Computed values

Q: What does HSE06 hybrid DFT give for Ca3USi2O10 (#12)?
A: The calculated band gap is 3.92 eV.

Q: What does r2SCAN meta-GGA give for PrCo3P2 (Pmmn)?
A: The electrons per atom (filled shells, Pr 5d) is 2.6, the band centre from the Fermi level (filled shells, Pr 5d) is -3.09 eV, the electrons per atom (filled shells, Co 3d) is 7.9, the band centre from the Fermi level (filled shells, Co 3d) is -2.06 eV, the electrons per atom (filled shells, P 3p) is 3.7 and the band centre from the Fermi level (filled shells, P 3p) is -4.78 eV.

Task: estimate the r2SCAN meta-GGA result for MoCrNiRh (#47).
Answer: nearest neighbours (Mo–Cr) 2.61 Å and nearest neighbours (Ni–Rh) 2.61 Å

Task: estimate the r2SCAN meta-GGA result for Y2TeSe2 (#71) (temperature: 600, carriers: holes, doping: 19).
Answer: mobility of holes at 600 K by AMSET along the second-best axis 12 cm²/(V s), share of polar phonons in the pure crystal's scattering of holes at 600 K 97 %, rate at which polar phonons scatter holes in the pure crystal at 600 K 269.7 per ps, mobility with 10¹⁹ holes per cm³ at 600 K by AMSET 9 cm²/(V s), conductivity with 10¹⁹ holes per cm³ at 600 K by AMSET 14 S/cm and peak power factor with holes at 600 K by AMSET along the best axis 10.0 μW/(cm K²)